Simulation summary

Br6 Mg1 Na1 Sc1 [P-31c] by r2SCAN+rVV10 -> ΔE<sub>f</sub> -1.8 eV atom⁻¹
chalcopyrite copper gallium ditelluride by HSE06+D3 -> ΔE<sub>f</sub> -0.3 eV atom⁻¹; vs measured: formation enthalpy = -168.2 kJ/mol
CoFe8Pt3 [P2/m] by PET-OMat-S (machine-learned potential) -> ΔE<sub>f</sub> -0.1 eV atom⁻¹
Ta4CN [P-3m1] by r2SCAN+rVV10 -> ΔE<sub>f</sub> -0.8 eV atom⁻¹
Be3 Cd1 Hg3 S7 [R3m] by BEEF-vdW (remark: doubtful: it includes the strain energy of another functional's geometry) -> ΔE<sub>f</sub> -0.4 eV atom⁻¹
Cu2 Ge1 S1 Te2 [Imm2] by r2SCAN -> ΔE<sub>f</sub> -0.2 eV atom⁻¹
Ga4 In2 N3 Sb3 [P3m1] by PBEsol -> ΔE<sub>f</sub> 0.1 eV atom⁻¹
Cd1 Cl6 Rh1 Tl1 [P312] by SCAN+rVV10 -> ΔE<sub>f</sub> -1.1 eV atom⁻¹
B4 Os1 Pu1 [Cmmm] by PBEsol (remark: not the ground state) -> ΔE<sub>f</sub> -0.6 eV atom⁻¹
pure-silica chabazite (silicon(IV) oxide) by r2SCAN -> ΔE<sub>f</sub> -3.0 eV atom⁻¹; vs measured: SiO2 (phase not stated): formation enthalpy = -911 kJ/mol (298 K, crystalline)
La1 Mo1 O4 [P2<sub>1</sub>/c] by HSE06 -> ΔE<sub>f</sub> -2.6 eV atom⁻¹
HfScGa4 [Pmma], 2 + 2 superlattice by PBEsol -> ΔE<sub>f</sub> -0.5 eV atom⁻¹